Simulation summary

Q: What does GGA-PBEsol give for a (100) film of PdAuAg (about 9 Å thick (on the ordered crystal's own axes), with Cu for the outermost Ag)?
A: The work function is 5.12 eV.

Task: estimate the GGA-PBEsol result for a (1 3 2)-oriented Sc6TcPd5 surface (space group No. 65).
Answer: work function 3.86 eV

Task: estimate the r²SCAN result for a (0 0 1)-oriented La2Au3Ga4Al surface (space group No. 115) (terminated by La over Ga).
Answer: work function 2.19 eV

Task: estimate the r²SCAN result for a (0 0 1)-oriented BaGa4 surface (space group No. 139) (terminated by half a plane of Ba over Ga).
Answer: work function 2.15 eV